Computed values

compound; space group; theory; net moment per formula unit [μB]
Cs2CdTe2; Ibam; HSE06 hybrid DFT; 0.00